r2SCAN predicts that the random-alloy phase of Ti1−xRex (x = 0.75) (P6_3/mmc, #194) (remark: The cell didn't keep the structure that is given, since the atoms of one kind of site moved 0.42 Å together, its atoms lie 0.39 Å (rms) from their sites and it was strained by 11%, so its values are those of a distorted form) has a volume of 15 Å³ per atom.

r²SCAN+U gives AgFe3(SO4)2(OH)6 (R-3m) a largest spin moment within a sphere of 4.05 μB.